We ran r2SCAN+rVV10 on AgRhCl6 [#12] and found that its distance to the convex hull is 88 meV/atom, its cohesion energy is 2.73 eV per atom, its DOS(EF) is 0.30 per eV per atom, its band value of the electronic specific heat coefficient is 5.60 mJ/(mol K²) and its density is 3.58 g/cm^3.

When TaMn2Pt3 [#123] is calculated with r²SCAN, the distance to the convex hull is 6 meV/atom, the cohesion energy is 5.97 eV per atom, the DOS(EF) is 0.23 per eV per atom, the band value of the electronic specific heat coefficient is 3.30 mJ/(mol K²), the density is 15.94 g/cm^3 and the E_form (SOC) is -0.715 eV per atom.

We ran r2SCAN+rVV10 on Y2FeB [R3m] and found that its distance to the convex hull is 126 meV/atom, its cohesion energy is 5.11 eV per atom, its DOS(EF) is 0.59 per eV per atom, its band value of the electronic specific heat coefficient is 5.52 mJ/(mol K²) and its density is 5.00 g/cm^3.

We ran r2SCAN+rVV10 on a-Zr34.2La3.8O37.8N24.2 (remark: a learned potential made the glass) and found that its lattice vibrational entropy at 300 K is 2.38 k_B per atom and its zero-point vibrational energy is 66.4 meV/atom.

We ran PET-MAD, harmonic, at constant volume, on a structure that the potential relaxed and DFT didn't on Ga4Ge3 [#12] and found that its harmonic heat capacity at 298 K by a learned potential is 165.2 J/(mol K).

We ran r²SCAN on Z phase (CrNbN) and found that its distance to the convex hull is 70 meV/atom, its cohesion energy is 5.73 eV per atom, its DOS(EF) is 0.41 per eV per atom, its band value of the electronic specific heat coefficient is 2.88 mJ/(mol K²) and its density is 7.78 g/cm^3.

We ran r2SCAN+rVV10 on NaCdSb [#62] and found that its constant-volume heat capacity at 50 K is 38.1 J/(mol K), its constant-volume heat capacity at 100 K is 61.2 J/(mol K), its constant-volume heat capacity at 200 K is 70.8 J/(mol K), its constant-volume heat capacity at 298 K is 72.9 J/(mol K), its constant-volume heat capacity at 600 K is 74.4 J/(mol K) and its constant-volume heat capacity at 1000 K is 74.7 J/(mol K).

We ran r2SCAN+rVV10 on SbSe [#164] and found that its vibrational entropy S_vib at T = 50 K is 16.6 J/(mol K), its vibrational entropy S_vib at T = 100 K is 40.2 J/(mol K), its vibrational entropy S_vib at T = 200 K is 71.0 J/(mol K), its vibrational entropy S_vib at T = 298 K is 90.2 J/(mol K), its vibrational entropy S_vib at T = 600 K is 124.6 J/(mol K) and its vibrational entropy S_vib at T = 1000 K is 150.0 J/(mol K).

We ran r²SCAN on monazite-type CaSeO4 [#14] and found that its vibrational entropy S_vib at T = 50 K is 9.6 J/(mol K), its vibrational entropy S_vib at T = 100 K is 34.8 J/(mol K), its vibrational entropy S_vib at T = 200 K is 85.2 J/(mol K), its vibrational entropy S_vib at T = 298 K is 125.4 J/(mol K), its vibrational entropy S_vib at T = 600 K is 212.4 J/(mol K) and its vibrational entropy S_vib at T = 1000 K is 283.8 J/(mol K).

When distorted-rutile NbO2 [#88] is calculated with r²SCAN, the constant-volume heat capacity at 50 K is 6.3 J/(mol K), the constant-volume heat capacity at 100 K is 21.6 J/(mol K), the constant-volume heat capacity at 200 K is 45.0 J/(mol K), the constant-volume heat capacity at 298 K is 57.3 J/(mol K), the constant-volume heat capacity at 600 K is 69.3 J/(mol K) and the constant-volume heat capacity at 1000 K is 72.9 J/(mol K). Measurements on it find a heat capacity of 13.74 cal/(mol K) (298 K).

When NaCl-type BaO is calculated with first-order quasi-harmonic phonons in HSE06 (with r2SCAN's k-mesh correction), the HSE06 direction-averaged linear CTE at 300 K is 17.3 ppm/°C, the mean αL (HSE06, 300–1000 K) is 17.8 ppm/°C, the Grüneisen γ (300 K, HSE06) is 2.09, the HSE06 thermal pressure coefficient at 300 K is 3.84 MPa/K, the Reuss bulk modulus BR at 300 K (HSE06) is 70.6 GPa and the constant-pressure heat capacity Cp at 300 K (HSE06) is 48.6 J/(mol K). As measured, BaO (Fm-3m) has a linear thermal expansion coefficient of 12.8 10⁻⁶/K (NaCl type, mean coefficient on heating, labelled alpha-1000), a Grüneisen parameter of 1.631 (rock salt, 298 K), a bulk modulus of 74.06 GPa (298 K, isothermal) and a heat capacity of 47.78 J/(mol K).

When V2Al3 [#12] is calculated with PBEsol+DMFT, the γel is 5.560 mJ/(mol K²).

When La2CoGeN [#11] is calculated with r²SCAN, the distance to the convex hull is 90 meV/atom, the cohesion energy is 5.15 eV per atom, the DOS(EF) is 0.52 per eV per atom, the band value of the electronic specific heat coefficient is 6.10 mJ/(mol K²) and the density is 6.70 g/cm^3.

We ran r²SCAN on SrCaLa2Rh [#123] and found that its distance to the convex hull is 50 meV/atom, its cohesion energy is 3.76 eV per atom, its DOS(EF) is 0.76 per eV per atom, its band value of the electronic specific heat coefficient is 9.00 mJ/(mol K²) and its density is 4.45 g/cm^3.

When MoBr4 [#12] is calculated with PBEsol+DMFT, the γel is 25.055 mJ/(mol K²).

When β-Cr2N [P-31m] is calculated with PBEsol+DMFT, the γel is 12.618 mJ/(mol K²).

We ran PBEsol+DMFT on BaY3Ru [#51] and found that its γel is 9.785 mJ/(mol K²).

We ran r²SCAN on Ta2NbAu [P4/mmm] and found that its distance to the convex hull is 67 meV/atom, its cohesion energy is 6.50 eV per atom, its DOS(EF) is 0.81 per eV per atom, its band value of the electronic specific heat coefficient is 7.64 mJ/(mol K²), its density is 15.24 g/cm^3 and its E_form (SOC) is -0.080 eV per atom.

We ran r²SCAN on Sr3Ga3Ge2SbO14 [#150] and found that its constant-volume heat capacity at 50 K is 83 J/(mol K), its constant-volume heat capacity at 100 K is 202 J/(mol K), its constant-volume heat capacity at 200 K is 350 J/(mol K), its constant-volume heat capacity at 298 K is 432 J/(mol K), its constant-volume heat capacity at 600 K is 527 J/(mol K) and its constant-volume heat capacity at 1000 K is 557 J/(mol K).

When Sr2CuWO6 [#139] is calculated with r²SCAN, the distance to the convex hull is 47 meV/atom, the cohesion energy is 5.73 eV per atom, the DOS(EF) is 0.017 per eV per atom, the band value of the electronic specific heat coefficient is 0.4 mJ/(mol K²), the density is 6.93 g/cm^3 and the E_form (SOC) is -2.478 eV per atom.

When TiCoNiZn [#216] is calculated with PBEsol+DMFT, the γel is 11.828 mJ/(mol K²).

When SrBi5 [#65] is calculated with r2SCAN+rVV10, the distance to the convex hull is 99 meV/atom, the cohesion energy is 2.71 eV per atom, the DOS(EF) is 0.48 per eV per atom, the band value of the electronic specific heat coefficient is 6.78 mJ/(mol K²), the density is 9.86 g/cm^3 and the E_form (SOC) is -0.270 eV per atom.

We ran r2SCAN, harmonic, at constant volume on Rb2SiS3 [#12] (element: Si) and found that its CV(298 K) from r2SCAN harmonic phonons is 133.8 J/(mol K).

We ran r²SCAN on SrPd2In2 [#129] and found that its distance to the convex hull is 23 meV/atom, its cohesion energy is 3.65 eV per atom, its DOS(EF) is 0.48 per eV per atom, its band value of the electronic specific heat coefficient is 5.65 mJ/(mol K²) and its density is 7.49 g/cm^3.

We ran r²SCAN on Sr2Cu2HfS5 [#12] and found that its constant-volume heat capacity at 50 K is 76 J/(mol K), its constant-volume heat capacity at 100 K is 151 J/(mol K), its constant-volume heat capacity at 200 K is 213 J/(mol K), its constant-volume heat capacity at 298 K is 232 J/(mol K), its constant-volume heat capacity at 600 K is 245 J/(mol K) and its constant-volume heat capacity at 1000 K is 248 J/(mol K).

When Sr3Mg7Zn4 [#12] is calculated with r²SCAN, the distance to the convex hull is 24 meV/atom, the cohesion energy is 1.79 eV per atom, the DOS(EF) is 0.57 per eV per atom, the band value of the electronic specific heat coefficient is 18.9 mJ/(mol K²) and the density is 3.28 g/cm^3.

We ran PBEsol+DMFT on Rh2CoAl (11-20) [#156] (6.7 Å film) and found that its γel is 36.892 mJ/(mol K²).

When LaY3P4 [#221] is calculated with r²SCAN, the average linear thermal expansion coefficient at 300 K is 9.177 ppm/°C, the mode-averaged Grüneisen parameter at T = 300 K is 1.491, the isobaric heat capacity Cp at T = 300 K is 186.64 J/(mol K) and the entropy at 298.15 K is 237.28 J/(mol K).

When Ti3Co4As4 [Pm] is calculated with r²SCAN, the distance to the convex hull is 134 meV/atom, the cohesion energy is 4.65 eV per atom, the DOS(EF) is 0.36 per eV per atom, the band value of the electronic specific heat coefficient is 9.5 mJ/(mol K²) and the density is 7.16 g/cm^3.

We ran r2SCAN+rVV10 on BaLa4Te5 [C2/m] and found that its distance to the convex hull is 22 meV/atom, its cohesion energy is 5.04 eV per atom, its DOS(EF) is 0.60 per eV per atom, its band value of the electronic specific heat coefficient is 14.0 mJ/(mol K²), its density is 6.28 g/cm^3 and its E_form (SOC) is -1.868 eV per atom.

When ZnSc6Se3S2 [C2/m] is calculated with r²SCAN, the distance to the convex hull is 45 meV/atom, the cohesion energy is 4.93 eV per atom, the DOS(EF) is 0.37 per eV per atom, the band value of the electronic specific heat coefficient is 10.4 mJ/(mol K²) and the density is 4.52 g/cm^3.

We ran PBEsol+DMFT on Ni3Cu [#123] and found that its γel is 63.80 mJ/(mol K²).